Computed values

compound	space group	method	result
CuPd₆Co₂	No. 187	r2SCAN	product of resistivity and electron mean free path along the least favourable axis 42.5 ×10⁻¹⁶ Ω m²
ZrHf₅C₄	No. 12	r2SCAN	product of resistivity and electron mean free path along the least favourable axis 36.4 ×10⁻¹⁶ Ω m²
Rh₂HfMg	No. 123	r2SCAN	product of resistivity and electron mean free path along the least favourable axis 39.1 ×10⁻¹⁶ Ω m²
Pt₃Ni₄	No. 139	r2SCAN	product of resistivity and electron mean free path along the least favourable axis 11.3 ×10⁻¹⁶ Ω m²; current spin polarisation P 38 %
Al₄Ga₃PtSr₂	No. 115	r2SCAN	product of resistivity and electron mean free path along the least favourable axis 53.5 ×10⁻¹⁶ Ω m²
Sr2PtAlO6	P-1	r2SCAN	product of resistivity and electron mean free path along the least favourable axis 21.0 ×10⁻¹⁶ Ω m²
Pt₂TaTi	No. 65	r2SCAN	product of resistivity and electron mean free path along the least favourable axis 18.3 ×10⁻¹⁶ Ω m²
Ca2Ir3Ga	R-3m	r2SCAN	product of resistivity and electron mean free path along the least favourable axis 17.6 ×10⁻¹⁶ Ω m²